{"formula": "rhombohedral AcBrFI", "sg": "R3m, #160", "case": "2D form, 3 layers", "xc": "rVV10", "cleavage energy [J m⁻²]": 0.26}
{"formula": "HfZr3Se8", "sg": "R-3m", "case": "sheet, 2 layers", "xc": "SevenNet-l3i5+D3(BJ) (machine-learned potential)", "cleavage energy [J m⁻²]": 0.42}